Computed values

r2SCAN predicts that Li2Ni12P7 (space group No. 174) has a volume of the unit cell (Z = 1) of 243.0 Å³ and a volume per atom of 11.57 Å³.
r2SCAN+rVV10 gives WRu2Ni (space group No. 123) a conventional cell volume (Z = 1) of 52.76 Å³.
r2SCAN gives InZrN2 (space group No. 227) a cell volume (64 atoms) of 801.3 Å³ and a volume per atom of 12.52 Å³.
CHGNet 0.3.0 (machine-learned potential) predicts that orthorhombic lead hafnium oxide (space group No. 55) has a volume of the unit cell (40 atoms) of 572.6 Å³.